Computed values

CsTcH8 (space group Cc), compare: mixture by PBE against the same mixture => ΔE_PBE vs. competing-phase mixture 59 meV/atom